Simulation summary

| Compound | Symmetry | Theory | Strongest infrared line wavenumber [cm⁻¹] | Intensity of the strongest IR band [km/mol] | Total integrated IR intensity [km/mol] | Highest polar LO phonon frequency [cm⁻¹] | experiment |
|---|---|---|---|---|---|---|---|
| green phase CuDy2BaO5 | - | r²SCAN and PBEsol+U | 268 | 1072 | 6505 | 610 | - |
| wurtzite AlN | P63mc | r2SCAN | 677 | 1350 | 2110 | 924 | zone-centre LO phonon 893 cm⁻¹ (wurtzite, A1) |
| monoclinic Al2Ag2SeS3 | #5 | r2SCAN | 438 | 736 | 2773 | 486 | - |
| trigonal AgTmP2Se6 | #163 | r²SCAN+rVV10 and r²SCAN | 435 | 1199 | 1768 | 454 | - |
| AgZnGaTe3 | Cm | r²SCAN+rVV10 and r²SCAN | 178 | 138 | 767 | 232 | - |
| Ba5Ru2O10 | C2221 | r²SCAN and HSE06 | 601 | 2198 | 14419 | 741 | - |
| Sn2S3 | P21/m | r²SCAN+rVV10 and r²SCAN | 200 | 678 | 2791 | 326 | - |
| tetragonal B4CO4 | #82 | r2SCAN | 1174 | 1732 | 9004 | 1320 | - |
| SrCrSn(PO4)3 | R-3 | r²SCAN+U and HSE06 | 1030 | 2794 | 15129 | 1247 | - |
| AgGaP2Se6 | P-31c | r²SCAN+rVV10 and r²SCAN | 423 | 906 | 2069 | 441 | - |
| orthorhombic Al8SiO14 | #26 | r2SCAN | 475 | 938 | 16422 | 1084 | - |
| Y2CF2 | P-3m1 | r2SCAN | 361 | 2502 | 5647 | 589 | - |
| Ba2MgF6 | I4/mmm | r2SCAN | 216 | 488 | 2191 | 593 | - |
| triclinic ZnAgF5 | #2 | r2SCAN | 491 | 338 | 1595 | 611 | - |
| FeSb(PO4)2 | P21/m | r²SCAN+U+rVV10 and HSE06 | 1070 | 2813 | 12198 | 1218 | - |
| CaZn2F6 | P-31m | r2SCAN | 332 | 1053 | 2122 | 491 | - |